- Ba3CaS4 (P4/mmm): DFT (PBEsol) unit cell volume 237.8 Å³, number of formula units Z 1, volume per atom 29.72 Å³
- TaMoSSe3 (P3m1): rev-vdW-DF2 conventional cell volume 123.6 Å³, number of formula units Z 1
- Y4Te3S3 (R3m): HSE06+D3 unit cell volume (hexagonal axes, 30 atoms) 818.1 Å³
- ScSbSe2Te (Cm): rVV10 cell volume V 852.7 Å³, number of atoms in the cell 30
- Cu: MACE-MPA-0 (machine-learned potential) volume of the conventional unit cell (4 atoms) 48.22 Å³
- Zn2Si (Fd-3m): DFT (PBEsol) conventional cell volume 365.4 Å³, number of atoms in the cell 24, volume per atom 15.23 Å³
- hexagonal close-packed Y: PET-OMat-S (machine-learned potential) unit cell volume (2 atoms) 65.71 Å³
- CaCr2As2 (I4/mmm): r2SCAN meta-GGA volume of the conventional unit cell (10 atoms) 194.2 Å³
- Ca2MnN2 (C2/m): HSE06 hybrid DFT (remark: not the ground state; doubtful) conventional cell volume 310.7 Å³, number of atoms in the cell 20
- EuAu2Si2 (I4/mmm): r2SCAN meta-GGA unit cell volume (10 atoms) 192.1 Å³
- Au2BrI (P42cm): HSE06+D3(BJ) (remark: doubtful: it relaxed to a cell whose proportions differ from the given one's by over 8%) volume of the conventional unit cell 231.8 Å³, number of formula units Z 2, volume per atom 28.98 Å³
- In2Al4P3As3 (P3m1): DFT (PBEsol) volume of the unit cell (Z = 1) 278.8 Å³
- LuNiSn (Pnma): r2SCAN meta-GGA volume of the conventional unit cell (12 atoms) 230.3 Å³
- Sr2TiN2Br2 (I4/mmm): PET-OMAD-S (machine-learned potential) volume of the unit cell 274.9 Å³, number of formula units Z 2
- PrMnSiH (P4/nmm): r2SCAN meta-GGA volume of the conventional unit cell (8 atoms) 132.9 Å³, volume per atom 16.61 Å³
- 33R-SiC (R3m): non-SCC DFTB (tight binding) cell volume (hexagonal axes) 695.9 Å³, number of formula units Z 33, volume per atom 10.54 Å³
- BaPbZrRuO6 (P4mm): DFT (PBE) unit-cell volume 140.8 Å³, number of atoms in the cell 10
- Ba2Sr2AsSbI2 (P2/m): DFT (PBEsol) cell volume V 317.2 Å³, number of formula units Z 1
- Ca5SnSb2 (I4/mcm): DFT (PBEsol) unit cell volume (Z = 4) 939.8 Å³, volume per atom 29.37 Å³
- TiWO5 (I4mm): r2SCAN meta-GGA unit cell volume (Z = 2) 242.1 Å³, volume per atom 17.29 Å³
- Ca3PCl3 (Pm-3m): r2SCAN+rVV10 cell volume V (7 atoms) 180.8 Å³
- Ni3Si (Pm-3m): DFT (PBEsol) cell volume V 41.64 Å³, number of atoms in the cell 4
- HgHBr (P1): DFT (PBEsol) conventional cell volume 165.1 Å³, number of formula units Z 2
- schafarzikite (FeSb2O4): vdW-DF-cx conventional cell volume 415.8 Å³, number of atoms in the cell 28
- Ti2SeS (Imm2): DFT-LDA cell volume V (8 atoms) 122.4 Å³
- Mo2ZnN (P63/mmc): DFT-LDA conventional cell volume 96.98 Å³, number of atoms in the cell 8
- TiO2(B) (C2/m): r2SCANh unit-cell volume (24 atoms) 283.0 Å³
- Na2SnICl3 (Amm2): HSE06 hybrid DFT volume of the unit cell 418.2 Å³, number of formula units Z 2, volume per atom 29.87 Å³
- In2GaAl5N8 (Cm): PET-OMAD-S (machine-learned potential) cell volume V 375.3 Å³, number of formula units Z 2, volume per atom 11.73 Å³
- Ga3As2Sb (I-4m2): DFT (PBE) cell volume V (Z = 2) 309.1 Å³
- CdSe (P63/mmc): r2SCAN meta-GGA unit cell volume 93.41 Å³, number of atoms in the cell 4
- CrMo2N3 (P-3m1): DFT-LDA unit cell volume (Z = 2) 108.8 Å³, volume per atom 9.070 Å³